{"formula": "Hf₃Pt₂NiAl₃", "sg": "#189", "xc": "PBEsol+DMFT", "coefficient of the T-linear term in the electronic heat capacity [mJ/(mol K²)]": 4.968}
{"formula": "Sr3Fe3NbSi2O14", "sg": "P321", "xc": "r2SCAN+U", "average atomic volume at 300 K [Å³/atom]": 13.53, "density ρ at T = 300 K [g/cm^3]": 4.29, "bulk modulus K_0 in the static approximation [GPa]": 96, "bulk modulus at 0 K [GPa]": 94, "bulk modulus at 300 K [GPa]": 93, "constant-pressure heat capacity at 300 K [J/(mol K)]": 426}
{"formula": "CoNi₄", "sg": "#139", "xc": "PBEsol+DMFT", "coefficient of the T-linear term in the electronic heat capacity [mJ/(mol K²)]": 95.50}
{"formula": "YNiGe", "sg": "#129", "xc": "PBEsol+DMFT", "coefficient of the T-linear term in the electronic heat capacity [mJ/(mol K²)]": 8.607}
{"formula": "Sc₂IrGe", "sg": "#11", "xc": "r²SCAN", "E above hull [meV atom⁻¹]": 72, "atomisation energy per atom [eV/atom]": 5.71, "density of states at the Fermi level [per eV per atom]": 0.49, "unrenormalized Sommerfeld coefficient γ_0 [mJ/(mol K²)]": 4.68, "theoretical density [g/cm^3]": 8.00, "SOC-corrected formation energy [eV/atom]": -0.942}
{"formula": "Li₂RaZn₂Ge₂", "sg": "#166", "xc": "r²SCAN", "E above hull [meV atom⁻¹]": 0.0, "atomisation energy per atom [eV/atom]": 2.63, "density of states at the Fermi level [per eV per atom]": 0.23, "unrenormalized Sommerfeld coefficient γ_0 [mJ/(mol K²)]": 3.85, "theoretical density [g/cm^3]": 5.74, "SOC-corrected formation energy [eV/atom]": -0.439}
{"formula": "Nb₅VRh₂", "sg": "#115", "xc": "r²SCAN", "E above hull [meV atom⁻¹]": 29, "atomisation energy per atom [eV/atom]": 6.26, "density of states at the Fermi level [per eV per atom]": 0.57, "unrenormalized Sommerfeld coefficient γ_0 [mJ/(mol K²)]": 10.80, "theoretical density [g/cm^3]": 9.08}
{"formula": "PdAuZnAl", "sg": "P4mm", "xc": "r²SCAN", "E above hull [meV atom⁻¹]": 52, "atomisation energy per atom [eV/atom]": 3.67, "density of states at the Fermi level [per eV per atom]": 0.26, "unrenormalized Sommerfeld coefficient γ_0 [mJ/(mol K²)]": 2.48, "theoretical density [g/cm^3]": 11.02, "SOC-corrected formation energy [eV/atom]": -0.534}
{"formula": "K3Ag2MnBr9", "sg": "P-3m1", "xc": "r2SCAN+U+rVV10", "E above hull [meV atom⁻¹]": 40, "density of states at the Fermi level [per eV per atom]": 0.26, "unrenormalized Sommerfeld coefficient γ_0 [mJ/(mol K²)]": 9.2, "theoretical density [g/cm^3]": 4.12}
{"formula": "α-cadmium indium selenide (CdIn2Se4)", "xc": "r2SCAN+rVV10", "C_V at 50 K [J/(mol K)]": 73.5, "C_V at 100 K [J/(mol K)]": 126.7, "C_V at 200 K [J/(mol K)]": 159.6, "C_V at 298 K [J/(mol K)]": 167.3, "C_V at 600 K [J/(mol K)]": 172.9, "C_V at 1000 K [J/(mol K)]": 173.6}
{"formula": "Cu₅In", "sg": "#65", "xc": "r²SCAN", "E above hull [meV atom⁻¹]": 41, "atomisation energy per atom [eV/atom]": 3.62, "density of states at the Fermi level [per eV per atom]": 0.30, "unrenormalized Sommerfeld coefficient γ_0 [mJ/(mol K²)]": 4.32, "theoretical density [g/cm^3]": 9.18}
{"formula": "NaBrO₃ (sodium bromate)", "sg": "#198", "measured": "standard entropy 128.9 J/(mol K) (298 K)", "xc": "r²SCAN", "phonon entropy at 50 K [J/(mol K)]": 13.0, "phonon entropy at 100 K [J/(mol K)]": 41.5, "phonon entropy at 200 K [J/(mol K)]": 90.0, "phonon entropy at 298 K [J/(mol K)]": 126.5, "phonon entropy at 600 K [J/(mol K)]": 202.5, "phonon entropy at 1000 K [J/(mol K)]": 263.0}
{"formula": "W₇Mo", "sg": "#229", "xc": "r²SCAN", "E above hull [meV atom⁻¹]": 8, "atomisation energy per atom [eV/atom]": 7.67, "density of states at the Fermi level [per eV per atom]": 0.38, "unrenormalized Sommerfeld coefficient γ_0 [mJ/(mol K²)]": 7.20, "theoretical density [g/cm^3]": 18.06, "SOC-corrected formation energy [eV/atom]": 0.006}
{"formula": "Rh₃Ru₅", "sg": "#10", "xc": "PBEsol+DMFT", "coefficient of the T-linear term in the electronic heat capacity [mJ/(mol K²)]": 21.880}
{"formula": "amorphous La53Hf47 oxide", "xc": "r2SCAN+rVV10", "remark": "a learned potential made the glass", "vibrational entropy (300 K) [k_B per atom]": 2.86, "E_ZPE [meV atom⁻¹]": 57.4}
{"formula": "MoNi₉Ga₂", "sg": "#123", "xc": "r²SCAN", "E above hull [meV atom⁻¹]": 0.0, "atomisation energy per atom [eV/atom]": 4.64, "density of states at the Fermi level [per eV per atom]": 0.38, "unrenormalized Sommerfeld coefficient γ_0 [mJ/(mol K²)]": 10.7, "theoretical density [g/cm^3]": 9.43}